We ran r2SCAN+U+rVV10 on C5H11MnNO6 [Cc] and found that its largest magnetic moment from the spin density integrated over an atomic sphere is 4.27 μB, its average spin splitting in the highest 1 eV of occupied states is 0.004 eV, its average spin splitting within 1 eV above the conduction band minimum is 0.018 eV and its min E(other magnetic orders) − min E(altermagnetic orders) is 1.1 meV per magnetic atom.
When TiPd3In [C2/c] is calculated with DFT (r2SCAN), the occupation n_3d per Ti atom is 2.7, the centre of gravity of the occupied Ti 3d states with respect to the Fermi energy is -2.12 eV, the occupation n_4d per Pd atom is 9.3, the centre of gravity of the occupied Pd 4d states with respect to the Fermi energy is -3.33 eV, the occupation n_5s per In atom is 1.1 and the centre of gravity of the occupied In 5s states with respect to the Fermi energy is -6.50 eV.
When cubic boracite Mg3B7O13Cl is calculated with DFT (r2SCAN), the electron DOS effective mass is 0.60 m₀, the 300 K effective density of conduction-band states NC is 1.2e+19 cm⁻³, the splitting between the lowest and second-lowest conduction bands is 1.33 eV, the hole effective mass is 11 m₀, the effective hole mass for density of states calculations is 17 m₀ and the hole effective density of states (Nv) at 300 K is 1.8e+21 cm⁻³.
We ran r2SCAN+D3(BJ) on a sheet of In4S3Se3 [Pm] (1 layer) and found that its cleavage energy Ecl is 0.37 J/m2.
When cubic Ca (110) on top of rhombohedral KErTe2 (10-14) is calculated with r2SCAN+rVV10 (remark: this method failed a lab check: work of separation), the work of separation W_sep is 0.54 J/m2.
We ran r2SCAN+U on CoMnSc2O6 [P2_1/c] and found that its √⟨u_a²⟩ of Sc at 298 K is 0.069 Å, its rms displacement of Sc along the b axis at 298 K is 0.062 Å, its root-mean-square displacement of scandium along the c axis at 298 K is 0.081 Å, its √⟨u_a²⟩ of O at 298 K is 0.075 Å, its rms displacement of O along the b axis at 298 K is 0.072 Å and its root-mean-square displacement of oxygen along the c axis at 298 K is 0.084 Å.
When Mg4Zn2In [R-3m] is calculated with DFT (r2SCAN), the size of the In NMR quadrupolar coupling CQ is 29.2 MHz and the max. NQR freq. (In) is 4.86 MHz.
We ran r2SCAN+rVV10 on KBSe3 [Cc] and found that its size of the B NMR quadrupolar coupling CQ is 0.303 MHz and its max. NQR freq. (B) is 0.158 MHz.
When P21/m V2O5(001) on Pbcm TlF(001) is calculated with r2SCAN+rVV10, the work of separation W_sep is 0.238 J/m2, the shortest nearest-neighbour distance across the interface is 2.81 Å and the interface dipole is 1.36 eV.
When Y2MgS4 [Pnma] is calculated with DFT (r2SCAN), the energy above hull (E_hull) is 23 meV atom⁻¹, the cohesive energy is 5.29 eV/atom and the density is 3.17 g/cm3. In experiments on Y2MgS4 (Pnma), the density is 3.64 g/cm³ (α, Yb3S4 type, low-temperature modification, X-ray).
We ran r2SCAN+rVV10 on a-(ZrO2)0.795(Sc2O3)0.133(Al2O3)0.036(Nb2O5)0.036 (remark: a learned potential made the glass) and found that its cv (harmonic, 500 K) is 0.598 J g⁻¹ K⁻¹ and its cv (harmonic, 600 K) is 0.618 J g⁻¹ K⁻¹.
We ran r2SCAN+rVV10 on bilayer LaTe3 (remark: this method failed a lab check: work of separation) and found that its ideal work of separation is 0.349 J/m2.
We ran DFT (r2SCAN) on Y3Pt2Al3 [Pnma] and found that its DOS at the Fermi level is 0.74 per eV per atom.
When C19H12ClF3O3 [P-1] is calculated with r2SCAN+rVV10, the me* is 16.00 m₀.
When Cu4TeS3 [Pmn21] is calculated with DFT (r2SCAN), the incompressibility is 80 GPa.
We ran DFT (r2SCAN) on La2ScCrS6 [P2_1/c] and found that its size of the Sc NMR quadrupolar coupling CQ is 7.40 MHz, its max. NQR freq. (Sc) is 1.53 MHz, its principal EFG component Vzz at the Cr site is 1.95 ×10²¹ V/m², its electric field gradient asymmetry η at the chromium nucleus is 0.19, its size of the Cr NMR quadrupolar coupling CQ is 7.08 MHz and its max. NQR freq. (Cr) is 3.56 MHz.
When U2O2Cl5 [Cmmm] is calculated with hybrid DFT (HSE06), the magnitude of the largest U magnetic moment within atomic spheres is 1.57 μB.
We ran DFT (r2SCAN) on PtCu15Zn4 [P4/mmm] and found that its average net Bader charge per Pt atom is -0.72 e, its average net Bader charge per Cu atom is -0.01 e and its average net Bader charge per Zn atom is 0.24 e.
We ran hybrid DFT (HSE06) on W2MoCo [R-3m] and found that its density of electronic states g(E) within roughly 0.2 eV on either side of the Fermi level is 0.558 states/eV per atom, its spin polarisation near the Fermi level is -5.70 % and its maximum local spin moment is 1.980 μB.
We ran DFT (r2SCAN) on TiPd2Bi [P4/mmm] and found that its density of states at the Fermi level with spin-orbit coupling is 0.54 per eV per atom.
We ran DFT (r2SCAN) on Ho9CSb5O4 [P4/n] and found that its occupation n_5p per Sb atom is 3.9, its centre of gravity of the occupied Sb 5p states with respect to the Fermi energy is -2.27 eV, its occupation n_2p per O atom is 4.9 and its centre of gravity of the occupied O 2p states with respect to the Fermi energy is -5.23 eV.
When Mg3Mn2O5 [R-3m] is calculated with PBEsol+DMFT at 600 K, the relative DMFT spectral weight of the magnetic ions at the poorer gap edge (taken as 0 for no gap or a gap set by a wide band) is 0.00 %.
When LaCuAuGa2 [Imm2] is calculated with DFT (r2SCAN), the nearest-neighbour Cu–Ga distance is 2.38 Å, the nearest-neighbour Cu–Au distance is 2.58 Å and the nearest-neighbour La–Ga distance is 3.30 Å.
When Al2Se2S [Imm2] is calculated with r2SCAN+rVV10, the formation energy per atom is -1.06 eV/atom.